crystal, space group, system, theory, remark, result, measured
L12 TiPd3, Pm-3m, -, DFT (PBEsol), -, lowest zone-centre optic mode frequency (negative when imaginary) 143.8 cm-1; electron mean free path (EMFP) at 300 K 43.46 nm, -
KInSe2, I4/mcm, lattice fixed to that of TlInSe2, PET-OMAD-S (machine-learned potential), -, lowest zone-centre optic mode frequency (negative when imaginary) 61.52 cm-1, -
TiCoCu2, P4mm, -, EAM (force field), doubtful: it relaxed to a cell whose proportions differ from the given one's by over 8%, lowest zone-centre optic mode frequency (negative when imaginary) 172.5 cm-1, -
Ti2TaAl5, P4/mmm, -, DFT (PBEsol), -, lowest zone-centre optic mode frequency (negative when imaginary) 104.6 cm-1; basal-plane resistivity due to electron-phonon scattering at 300 K 17.74 μΩ-cm; e-ph resistivity at 300 K (I ∥ c) 31.96 μΩ-cm; electron mean free path (EMFP) at 300 K 8.843 nm, -
gallium-I, -, 20 GPa, DFT (r2SCAN), -, lowest zone-centre optic mode frequency (negative when imaginary) 99.59 cm-1, -
hcp scandium, P63/mmc, -, PET-OMAD-S (machine-learned potential), -, lowest zone-centre optic mode frequency (negative when imaginary) 137.1 cm-1, -
YAlNAs, P3m1, -, MACE-MPA-0 (machine-learned potential), -, lowest zone-centre optic mode frequency (negative when imaginary) 99.95 cm-1, -
Zn2Pb, Fm-3m, -, DFT (LDA), -, lowest zone-centre optic mode frequency (negative when imaginary) 100.5 cm-1, -
spinel magnesium thioaluminate, -, -, DFT (PBEsol), -, "lowest zone-centre optic mode frequency (negative when imaginary) 128.7 cm-1; direction-averaged lattice contribution to the thermal conductivity at 300 K 10.79 W/(m K); κ_l,avg (300 K, no isotope scattering) 10.87 W/(m K)", -
ordered Ge0.25Si0.75, P3m1, -, DFT (PBEsol), -, "lowest zone-centre optic mode frequency (negative when imaginary) 79.49 cm-1; direction-averaged lattice contribution to the thermal conductivity at 300 K 59.14 W/(m K); phonon thermal conductivity perpendicular to the c-axis at 300 K 68.41 W/(m K); κ_l,avg (300 K, no isotope scattering) 66.44 W/(m K)", "Ge0.25Si0.75 (alloy, amorphous): thermal conductivity 0.76 W/(m K) (film, differential 3-omega), thermal conductivity 0.76 W/(m K) (298 K, sputtered film, out-of-plane)"
Li2Pb2Mg2O5, P-3m1, -, DFT (PBE), -, lowest zone-centre optic mode frequency (negative when imaginary) 35.89 cm-1, -
cubic antiperovskite MgCNi3, -, -, PET-MAD-S 1.6 (machine-learned potential), -, lowest zone-centre optic mode frequency (negative when imaginary) 159.8 cm-1, -
BeZnS2, P-4m2, -, PET-OMat-S (machine-learned potential), -, lowest zone-centre optic mode frequency (negative when imaginary) 145.5 cm-1, -
ordered Hf0.5Ti0.5N, R3m, -, PET-OMat-S (machine-learned potential), -, lowest zone-centre optic mode frequency (negative when imaginary) 139.7 cm-1, -
Ti2VCN2, P3m1, -, PET-MAD-S 1.6 (machine-learned potential), -, lowest zone-centre optic mode frequency (negative when imaginary) 157.2 cm-1, -
PdAuGaSb, P3m1, -, PET-OMAD-S (machine-learned potential), -, lowest zone-centre optic mode frequency (negative when imaginary) 65.73 cm-1, -
B2 CuZn, -, ε_biax = -1% in the (111) plane, DFT (r2SCAN), -, lowest zone-centre optic mode frequency (negative when imaginary) 205.1 cm-1; basal-plane resistivity due to electron-phonon scattering at 300 K 3.746 μΩ-cm; e-ph resistivity at 300 K (I ∥ c) 3.815 μΩ-cm; electron-phonon coupling strength λ 0.287; electron mean free path (EMFP) at 300 K 19.50 nm, "unstrained CuZn (β, Pm-3m): resistivity 4 μΩ cm (298 K, ordered, approximate, read from composition curve); unstrained CuZn (Pm-3m): resistivity 6 μΩ cm (298 K)"
HfNbN2, P-6m2, -, PET-OMAD-S (machine-learned potential), -, lowest zone-centre optic mode frequency (negative when imaginary) 137.2 cm-1, -
NbTiMo2, Cmmm, -, DFT (PBEsol), -, lowest zone-centre optic mode frequency (negative when imaginary) 93.86 cm-1; electron-phonon coupling strength λ 0.649; electron mean free path (EMFP) at 300 K 4.948 nm, -
AlB2-type yttrium diboride, P6/mmm, "ε_[11-20] = -1%, uniaxial", DFT (r2SCAN), -, lowest zone-centre optic mode frequency (negative when imaginary) 351.7 cm-1; electron-phonon coupling strength λ 0.415; electron mean free path (EMFP) at 300 K 9.841 nm, -
GaInN2, I-42d, -, DFT (PBEsol), -, "lowest zone-centre optic mode frequency (negative when imaginary) 137.6 cm-1; direction-averaged lattice contribution to the thermal conductivity at 300 K 58.51 W/(m K); phonon thermal conductivity perpendicular to the c-axis at 300 K 58.78 W/(m K); c-axis lattice thermal conductivity at 300 K 57.96 W/(m K); κ_l,avg (300 K, no isotope scattering) 61.33 W/(m K)", -
3R-copper aluminum oxide, -, ε_biax = -0.5% in the (0001) plane, DFT (PBEsol), -, "lowest zone-centre optic mode frequency (negative when imaginary) 153.2 cm-1; direction-averaged lattice contribution to the thermal conductivity at 300 K 65.67 W/(m K); phonon thermal conductivity perpendicular to the c-axis at 300 K 60.53 W/(m K); κ_l,avg (300 K, no isotope scattering) 66.65 W/(m K)", "unstrained CuAlO2 (delafossite, R-3m): thermal conductivity 3.5 W/(m K) (298 K), thermal conductivity 3.5 W/(m K) (298 K, bulk material)"
TiSiC2, P3m1, -, MACE-MPA-0 (machine-learned potential), -, lowest zone-centre optic mode frequency (negative when imaginary) 188.5 cm-1, -
Ti3CdC, Pm-3m, -, DFT (LDA), -, lowest zone-centre optic mode frequency (negative when imaginary) 163.7 cm-1, -
calcium cyanamide, R-3m, -, DFT (PBEsol), -, "lowest zone-centre optic mode frequency (negative when imaginary) 249.3 cm-1; direction-averaged lattice contribution to the thermal conductivity at 300 K 15.22 W/(m K); phonon thermal conductivity perpendicular to the c-axis at 300 K 15.26 W/(m K); c-axis lattice thermal conductivity at 300 K 15.16 W/(m K); κ_l,avg (300 K, no isotope scattering) 15.42 W/(m K)", -
2H-germanium carbide, -, ε_biax = -1% in the (0001) plane, DFT (PBEsol), -, "lowest zone-centre optic mode frequency (negative when imaginary) 149.8 cm-1; direction-averaged lattice contribution to the thermal conductivity at 300 K 273.1 W/(m K); phonon thermal conductivity perpendicular to the c-axis at 300 K 281.2 W/(m K); c-axis lattice thermal conductivity at 300 K 257.1 W/(m K); κ_l,avg (300 K, no isotope scattering) 892.6 W/(m K)", -
In2Cu, P-3m1, -, DFT (PBEsol), -, lowest zone-centre optic mode frequency (negative when imaginary) 57.12 cm-1, -
Ge3Si, R3m, -2.25% biaxial strain in the (0001) plane, DFT (LDA), -, lowest zone-centre optic mode frequency (negative when imaginary) 65.72 cm-1, -
AlCoCu2, P4mm, -, MACE-MPA-0 (machine-learned potential), -, lowest zone-centre optic mode frequency (negative when imaginary) 160.1 cm-1, -
BaMg2Sb2, P-3m1, -, DFT (PBEsol), -, "lowest zone-centre optic mode frequency (negative when imaginary) 69.81 cm-1; direction-averaged lattice contribution to the thermal conductivity at 300 K 6.317 W/(m K); phonon thermal conductivity perpendicular to the c-axis at 300 K 6.484 W/(m K); c-axis lattice thermal conductivity at 300 K 5.981 W/(m K); κ_l,avg (300 K, no isotope scattering) 6.436 W/(m K)", -
CdI2-type palladium ditelluride, -, -, PET-MAD-S 1.6 (machine-learned potential), -, lowest zone-centre optic mode frequency (negative when imaginary) 78.75 cm-1, -
CsSn, Cmcm, -, DFT (PBEsol), -, lowest zone-centre optic mode frequency (negative when imaginary) 32.57 cm-1, -